Computed values

## KBaSr₂Sc₂W₂O₁₂ (space group P4̄m2, tetragonal)
r2SCAN+rVV10 results
unit cell volume: 260.4 Å³
number of formula units Z: 1
volume per atom: 13.02 Å³

## PtPd₂Sn intermetallic (space group P4/mmm, tetragonal)
PET-MAD-S 1.6 (machine-learned potential) results
unit cell volume: 64.38 Å³
number of formula units Z: 1

## PbTaO₃ (lead tantalum oxide) (space group Pm3̄m, cubic)
PBEsol results
conventional cell volume (5 atoms): 66.06 Å³
volume per atom: 13.21 Å³

## BaAg₂S₂ (barium silver sulfide) (space group P3̄m1, trigonal)
PBEsol results
cell volume (Z = 1): 114.0 Å³
volume per atom: 22.80 Å³

## Lu3ScGe4 (space group Cm)
MACE-MPA-0 (machine-learned potential) results
unit cell volume (Z = 2): 337.0 Å³

## Cs₂Na₄Co₂O₅ (cesium sodium cobalt oxide) (space group P4₂/mnm, tetragonal)
r2SCAN+rVV10 results
volume of the conventional unit cell: 426.4 Å³
number of formula units Z: 2
volume per atom: 16.40 Å³

## Pb₃CdSe₂Te₂ (space group R3m, rhombohedral)
HSE06 results
volume of the unit cell (hexagonal axes): 724.1 Å³
number of atoms in the cell: 24

## HfZrTaN₃ (hafnium zirconium tantalum nitride) (space group C2, monoclinic)
PBEsol results
volume of the conventional unit cell: 134.1 Å³
number of atoms in the cell: 12

## CsMnFe₃F₁₂ (cesium manganese iron fluoride) (space group R3m, rhombohedral)
r²SCAN results
conventional cell volume (hexagonal axes): 859.4 Å³
number of formula units Z: 3

## BeHgZn₂S₄ (beryllium mercury zinc sulfide) (space group R3m, rhombohedral)
PET-OMAD-S+D3(BJ) (machine-learned potential) results
conventional cell volume (hexagonal axes, 24 atoms): 448.0 Å³

## Cr₈N (chromium nitride) (space group Fm3̄m, cubic)
MACE-MPA-0 (machine-learned potential) results
volume of the unit cell: 408.9 Å³
number of formula units Z: 4

## CsCl-type MgLi
PBE results
unit cell volume: 40.28 Å³
number of atoms in the cell: 2
volume per atom: 20.14 Å³

## double perovskite Cs₂TlAgBr₆
B3LYP results
conventional cell volume: 1511 Å³
number of atoms in the cell: 40
volume per atom: 37.78 Å³

## Sc₄Co₂Au intermetallic (space group R3̄m, rhombohedral)
r²SCAN results
unit cell volume (hexagonal axes): 376.1 Å³
number of atoms in the cell: 21

## HfSi₄C₃Ge₂ (space group Cm, monoclinic)
HSE12 results
unit cell volume: 292.0 Å³
number of atoms in the cell: 20

## Ca₂AgTaO₆ (calcium silver tantalum oxide) (space group P2₁/m, monoclinic)
r²SCAN results
unit cell volume (Z = 2): 257.6 Å³

## Zn₃Ga intermetallic (space group R3̄m, rhombohedral)
PBEsol results
volume of the conventional unit cell (hexagonal axes): 180.1 Å³
number of formula units Z: 3

## Ca2CN2BrI (space group Cm)
optB86b-vdW results
remark: doubtful: it relaxed to a cell whose proportions differ from the given one's by over 8%
cell volume: 314.4 Å³
number of formula units Z: 2

## Sr₄SeS₃ (space group Pm3̄m, cubic)
PET-OMAD-S+D3(BJ) (machine-learned potential) results
conventional cell volume: 210.9 Å³
number of formula units Z: 1

## ScTlSSe (space group P6̄m2, hexagonal)
r2SCAN+rVV10 results
unit-cell volume (Z = 2): 193.2 Å³

## W₂Mo₂NbCrC₆ (space group Cm, monoclinic)
HSE06 results
volume of the unit cell (Z = 2): 241.7 Å³

## OsTeSe (space group P2₁3, cubic)
r2SCAN+rVV10 results
cell volume (12 atoms): 238.3 Å³

## CoCuTe₄ (cobalt copper telluride) (space group P2₁/c, monoclinic)
PW91 results
conventional cell volume: 273.2 Å³
number of formula units Z: 2
volume per atom: 22.76 Å³

## Ti₃SSe₅ (space group P3m1, trigonal)
rev-vdW-DF2 results
unit cell volume (Z = 1): 188.9 Å³

## Na₃BaSr₂BiAs₂ (space group Amm2, orthorhombic)
r2SCAN+rVV10 results
unit-cell volume (Z = 2): 532.6 Å³

## Ta₃Ru₄Al intermetallic (space group P4/mmm, tetragonal)
r²SCAN results
cell volume: 121.5 Å³
number of atoms in the cell: 8

## CaMg2Ge (space group P4/nmm)
r²SCAN results
unit cell volume (Z = 2): 194.0 Å³

## Ca₄Ru₃SbO₁₄ (space group R3̄m, rhombohedral)
r²SCAN results
volume of the unit cell (hexagonal axes): 805.9 Å³
number of atoms in the cell: 66
volume per atom: 12.21 Å³

## In₅Sn intermetallic (space group R32, rhombohedral)
r²SCAN results
remark: doubtful: it relaxed to a cell whose proportions differ from the given one's by over 8%
unit cell volume (hexagonal axes, 18 atoms): 479.9 Å³
volume per atom: 26.66 Å³

## Pb₃SeTe₂ (space group P3̄m1, trigonal)
LDA results
unit cell volume: 185.1 Å³
number of atoms in the cell: 6

## Ba₂Te₇O₁₆ (space group C2, monoclinic)
PBE0 results
unit cell volume: 928.0 Å³
number of atoms in the cell: 50
volume per atom: 18.56 Å³

## La₅Co₁₉ intermetallic (space group R3̄m, rhombohedral)
r²SCAN results
cell volume V (hexagonal axes, Z = 3): 1097 Å³